Calculated properties

At the r²SCAN level, tetragonal Y$_2$RuO$_4$F in I4/m (remark: the magnetic order is undecided) shows a net magnetisation of 0.25 μB per formula unit.
According to r2SCAN+rVV10, rhombohedral Zn$_3$Sb$_2$P$_4$ in R$\bar{3}$m has a net magnetisation of 0.00 μB per formula unit.
According to r²SCAN, tetragonal LiTlS in P4/nmm has a net magnetisation of 0.00 μB per formula unit.
At the r2SCAN+D4 level, rhombohedral Zr$_5$As$_2$Te$_4$ in R$\bar{3}$m shows a net magnetisation of 0.00 μB per formula unit.
At the vdW-DF-cx level, tetragonal TmOI (thulium oxide iodide) in P4/nmm (remark: 4f moments left out) shows a net magnetisation of 0.00 μB per formula unit.
According to HSE06, Fe2W2O9 in Cmc21 has a net magnetisation of 0.00 μB per formula unit.
According to r²SCAN, hexagonal SrNi$_2$In$_3$ in P6/mmm has a net magnetisation of 0.00 μB per formula unit.
At the r2SCAN+U level, hexagonal MnFeGa$_2$Rh$_4$O$_{12}$ in P$\bar{6}$m2 shows a net magnetisation of 0.00 μB per formula unit.